Calculated properties

compound; symmetry; functional; distance to the next valence band [eV]
α-osmium tetraphosphide; -; r²SCAN; 0.00
orthorhombic Lu2BaO4; No. 63; r²SCAN; 0.00
Ba2SrGa2O6; I4/mmm; r²SCAN; 0.08
tetragonal PdCs3Cl7; No. 127; r²SCAN+rVV10; 0.00
monoclinic Ag2KPSeS3; No. 8; r²SCAN; 0.88
monoclinic PtNiLi4O6; No. 5; r²SCAN+U; 0.36
BaNd2O4; Pnma; r²SCAN; 0.00
monoclinic RbNCl; No. 14; r²SCAN+rVV10; 0.00
orthorhombic PaSrNaO4; No. 74; r²SCAN; 0.16
K3In3SnBr8; R-3m; r²SCAN+rVV10; 0.00
orthorhombic ZnSrBaO3; No. 63; r²SCAN; 0.00
orthorhombic Rb7O2BrCl2; No. 44; r²SCAN+rVV10; 0.01
tetragonal BiTlRb2O4; No. 82; r²SCAN; 1.96
triclinic BiLaCaBaO6; No. 2; r²SCAN; 0.01
rhombohedral BaPoB2O6; No. 148; r²SCAN; 0.78
Rb4CuAgP2; C2/m; r²SCAN+rVV10; 0.32
orthorhombic AlAgLa2Te5; No. 36; r²SCAN+rVV10; 0.09
tetragonal Bi2TlMg2Rb; No. 99; r²SCAN+rVV10; 0.38
triclinic C15H13ClNO2PSe; No. 2; r²SCAN+rVV10; 0.00
C6H8N4O2; P21/c; r²SCAN+rVV10; 0.00
orthorhombic ReLaNa2N4; No. 31; r²SCAN; 0.00
rhombohedral Ga2CaBr6; No. 146; r²SCAN+rVV10; 1.00
orthorhombic RbGeCl5; No. 44; r²SCAN+rVV10; 0.14
LaMg2NbN4; Pmn21; r²SCAN; 0.03